DFT results

- ordered CoSbTe<sub>0.5</sub>S<sub>0.5</sub> (P2<sub>1</sub>): hybrid DFT (HSE06) (remark: doubtful: it includes the strain energy of another functional's geometry) alloy formation enthalpy from the P21/c parent compounds CoSbS and CoSbTe 64.06 meV atom⁻¹